Calculated properties

Formula  Symmetry  Case  Functional  Remark  Result
Sb2Te3  R-3m  -0.75% biaxial strain in the (10-10) plane  rev-vdW-DF2  -  density of states within about 0.2 eV of the Fermi level 0.296 states/eV per atom; energy relative to the unstrained cell 0.471 meV/atom; mean in-plane stress, positive in tension -0.286 GPa
Zn2SnGeN4  Pmn2_1  -  r²SCAN  -  strongest infrared line 465 cm-1; strongest infrared line's intensity 1203 km/mol; total infrared intensity 6986 km/mol; highest polar longitudinal frequency 756 cm-1
a-Hf0.6Ta0.4O1.34N0.57 on Si  -  -  dielectric-dependent PBE0  a learned potential made the glass; this method failed its lab check  calculated insulator gap 4.108 eV
Y2ThO4ClF  P-3m1  -  r2SCAN+rVV10  -  magnetic moment 0.00 μB/atom
Ag3Ni2RhO6  C2/m  -  r2SCAN+U  -  site moments (Ni) 1.53 μB; site moments (Rh) -0.52 μB
Ti3Co4Al8  Fm-3m  -  r²SCAN  -  volume 13.4 Å³/atom
CaPt2As  I-42d  -  LDA  -  density of states within about 0.2 eV of the Fermi level 0.395 states/eV per atom
Ta4Mo3Pt  Pmmm  -  GGA-PBEsol  -  transverse speed of sound in a polycrystal 2.544 km/s; elastic Debye temperature 334.7 K